DFT results

| formula | symmetry | case | method | cadmium heat of solution [eV] | enthalpy of solution of Cd at saturation [eV] | misfit volume of Cd [Å^3] |
|---|---|---|---|---|---|---|
| Co3FeB4 | Pm | dilute Cd solute | r2SCAN meta-GGA | 3.38 | 3.38 | 8.0 |